DFT results

DyHg2Sn (space group P4/mmm) by r2SCAN meta-GGA -> unit-cell volume (4 atoms) 95.24 Å³, volume per atom 23.81 Å³